With vdW-DF-C09, we obtain for Al2 N1 P1 [#160] ((0001) biaxial strain, ε = -1.6%) a calculated energy band gap of 0.00 eV.

With r²SCAN, we obtain for C1 N2 Sn1 [#166] a calculated energy band gap of 0.55 eV.